According to DFT (r2SCAN), Hf3TiN4 (space group Pmm2, No. 25) has a volume of the unit cell of 89.07 Å³ and a number of formula units Z of 1.
According to BLYP, Co2SiGe2 (space group P-3m1, No. 164) has a volume of the unit cell (Z = 1) of 71.94 Å³.
At the DFT (r2SCAN) level, PbHgTe2 (space group C2/m) shows a volume of the unit cell of 759.8 Å³ and a number of atoms in the cell of 24.
At the PET-OMAD-S (machine-learned potential) level, Zn2Ag2AlAs (space group P4mm) shows a volume of the unit cell of 101.2 Å³ and a number of formula units Z of 1.
At the DFT (r2SCAN) level, Bi2W3O12 (space group Pca21) shows a volume of the unit cell (Z = 4) of 924.1 Å³.
At the DFT (r2SCAN) level, Co5CuTi6 (space group Cmmm, No. 65) (remark: doubtful) shows a volume of the unit cell (Z = 2) of 324.6 Å³.
According to DFT (PBEsol), ThCr2Si2-type BaRh2As2 has a volume of the unit cell of 208.7 Å³ and a number of atoms in the cell of 10.
At the DFT (r2SCAN) level, K2BiTi2NbO9 (space group Pmm2, No. 25) shows a volume of the unit cell of 192.2 Å³ and a number of formula units Z of 1.
At the DFT (r2SCAN) level, SrB2C2 (space group I4/mcm) shows a volume of the unit cell (20 atoms) of 237.8 Å³.
According to PBE+D3, LiH (space group Fm-3m, No. 225) has a volume of the unit cell of 58.32 Å³, a number of atoms in the cell of 8 and a volume per atom of 7.290 Å³.
According to MACE-MPA-0 (machine-learned potential), HfGeO4 (space group I41/amd, No. 141) has a volume of the unit cell of 284.6 Å³ and a number of atoms in the cell of 24.
According to LAK, CaB3O3(OH)5·4H2O (space group P21/c) has a volume of the unit cell of 965.1 Å³ and a number of formula units Z of 4.
At the r2SCAN+rVV10 level, RbLiCdS2 (space group C2/m, No. 12) shows a volume of the unit cell (20 atoms) of 510.2 Å³.
At the SevenNet-l3i5 (machine-learned potential) level, La2NiO4 (space group I4/mmm, No. 139) shows a volume of the unit cell (Z = 2) of 192.2 Å³.
According to MACE-MPA-0 (machine-learned potential), Ba3ZrRu2O9 (space group P-3m1, No. 164) has a volume of the unit cell of 210.1 Å³ and a number of atoms in the cell of 15.
At the DFT (PBEsol) level, FeNiCu2 (space group P4mm, No. 99) shows a volume of the unit cell of 44.20 Å³ and a number of formula units Z of 1.
According to DFT (r2SCAN), double perovskite LiLa2MoO6 has a volume of the unit cell (Z = 2) of 250.6 Å³ and a volume per atom of 12.53 Å³.
At the vdW-DF level, perovskite SrNbNO2 shows a volume of the unit cell (20 atoms) of 273.6 Å³.
According to PET-OMat-S (machine-learned potential), PtSnSe (space group Pca21, No. 29) has a volume of the unit cell of 257.2 Å³, a number of formula units Z of 4 and a volume per atom of 21.43 Å³.
According to PET-MAD-S 1.6 (machine-learned potential), TiNbPd8 (space group P4/m) has a volume of the unit cell of 151.9 Å³ and a number of atoms in the cell of 10.
At the WC level, ordered Ta0.25Nb0.75P (space group Pmm2, No. 25) shows a volume of the unit cell (8 atoms) of 125.5 Å³.
According to MACE-MPA-0 (machine-learned potential), HfNb3N4 (space group Pm-3m, No. 221) has a volume of the unit cell of 89.76 Å³, a number of atoms in the cell of 8 and a volume per atom of 11.22 Å³.
At the PET-OMAD-S+D3(BJ) (machine-learned potential) level, ordered Ga0.875Al0.125As0.25Sb0.75 (space group Pm, No. 6) shows a volume of the unit cell (16 atoms) of 418.1 Å³.
According to r2SCAN+rVV10, CaGaInS4 (space group P4/nbm, No. 125) has a volume of the unit cell of 318.9 Å³ and a number of formula units Z of 2.
According to hybrid DFT (HSE06), Zr3TaC4 (space group Cmmm) has a volume of the unit cell (Z = 2) of 197.4 Å³.
According to PET-OMAD-S (machine-learned potential), TlPbTeI (space group R3m, No. 160) has a volume of the unit cell (hexagonal axes) of 443.7 Å³ and a number of formula units Z of 3.
At the hybrid DFT (HSE06) level, Ag2ScAlO4 (space group P2/m, No. 10) shows a volume of the unit cell (8 atoms) of 99.22 Å³.
At the optB86b-vdW level, VAu2 (space group Cmcm, No. 63) shows a volume of the unit cell (Z = 4) of 195.7 Å³.
According to MACE-MPA-0 (machine-learned potential), rock-salt KBr (space group Fm-3m) has a volume of the unit cell of 300.0 Å³, a number of atoms in the cell of 8 and a volume per atom of 37.50 Å³.
According to PBEsol+D3(BJ), ordered AlSb0.2As0.8 (space group R3m, No. 160) has a volume of the unit cell (hexagonal axes) of 716.0 Å³, a number of atoms in the cell of 30 and a volume per atom of 23.87 Å³.
According to hybrid DFT (HSE06), Co3GeAl2 (space group P4/mmm, No. 123) has a volume of the unit cell (Z = 1) of 69.72 Å³ and a volume per atom of 11.62 Å³.
According to DFT (r2SCAN), V2B2C (space group R-3m, No. 166) has a volume of the unit cell (hexagonal axes, 15 atoms) of 124.0 Å³ and a volume per atom of 8.270 Å³.